Computed values

We ran r2SCAN+U on Ba3O8Ti3 [P-1] and found that its bulk over shear modulus is 1.63, its longitudinal sound speed is 6.54 km/s, its transverse sound speed is 3.80 km/s, its mean sound speed is 4.22 km/s, its Debye temperature is 519 K and its minimum lattice thermal conductivity is 1.3 W/(m K).